When VLi4F7 [F-43m, No. 216] is calculated with r²SCAN+U shifted to the HSE06 gap, the absorption threshold for vertical transitions at α = 10 μm⁻¹ is 7.73 eV, the absorption coefficient at 589 nm from direct transitions is 0.00 per μm and the limiting efficiency of a 0.5-micrometre-thick solar cell based on the direct absorption spectrum is 0.1 %. When PbMg2GeAs4 [I-4, No. 82] is calculated with PBEsol, the Hill-averaged shear modulus G_H is 20.88 GPa, the Hill-averaged Young's modulus is 55.07 GPa, the C11 is 69.58 GPa, the C12 is 41.13 GPa and the C13 is 42.19 GPa. We ran r²SCAN+rVV10 and r²SCAN on MgBa2AsP [Cmc2_1, No. 36] and found that its Frohlich constant for electrons is 1.03, its electron-polaron binding energy E_b is 29 meV, its electron polaron effective mass is 0.55 m_0, its α_h is 1.18, its binding energy of the hole polaron is 33 meV and its polaron-renormalised hole mass is 0.75 m_0. When AgSiP [R3m, No. 160] is calculated with r²SCAN, the powder d_eff is 16.2 pm/V, the max. d_SHG (all polarizations parallel) is 28.1 pm/V and the Miller's delta is 0.013 pm/V. We ran r²SCAN+rVV10 on RhAsCl2 [P3m1] and found that its m_e* (∥ ab) is 0.60 m_0 and its conduction-band effective mass along c is 0.85 m_0. When Al2VBr8 [C2/c] is calculated with r²SCAN+U+rVV10, the electron density-of-states effective mass is 11 m_0, the 300 K effective density of conduction-band states N_C is 9e+20 cm⁻³, the energy distance to the next-lowest conduction band with the same spin orientation is 0.00 eV, the effective mass of a hole (m*_h) is 44 m_0, the hole DOS mass m_dh is 16 m_0 and the effective DOS N_v (T = 300 K) is 1.7e+21 cm⁻³. When 4H-copper [P6_3/mmc, No. 194] is calculated with TM, the near-Fermi-level density of states (DOS, window half-width ≈ 0.2 eV) is 0.312 states/eV per atom and the ΔE vs. FCC is 2.58 meV/atom. When Sr2Cu3ZnGe4 [P-4m2] is calculated with r²SCAN, the absorption cross section per unit volume of a small sphere in water from 400 to 700 nm is 23 μm²/μm³ and the absorption cross section per unit volume of a small sphere in water from 700 to 1350 nm is 6.6 μm²/μm³. When ZnSnN2 (zinc tin nitride) [I-42d, No. 122] (on the lattice of ZnTiN2) is calculated with PBE0, the theoretical bandgap is 2.2 eV. When valence-band holes in ottemannite tin sesquisulfide [Pnma, No. 62] is calculated with HSE06 + SOC, the peak relaxation-time-normalized power factor at 300 K is 8.3 ×10¹⁰ W/(m K² s), the peak relaxation-time-normalized power factor at 600 K is 17 ×10¹⁰ W/(m K² s) and the peak relaxation-time-normalized power factor at 900 K is 25 ×10¹⁰ W/(m K² s). We ran r²SCAN on In2Mg4N [I4_1/amd, No. 141] and found that its EPC constant λ is 0.16, its share of the total EPC constant due to the three lowest-frequency phonon branches is 11 %, its superconducting transition temperature is 0.00 K, its anisotropic superconducting transition temperature is 0.00 K, its Sommerfeld constant γ including the electron-phonon factor (1 + λ) is 2.6 mJ/(K² mol of formula units) and its total density of states at E_F (spin up + spin down) is 0.14 per eV per atom. When Eu2SrSbBr3 [P4/mmm, No. 123] is calculated with r²SCAN+rVV10, the total magnetic moment per atom is 2.0 μ_B/atom.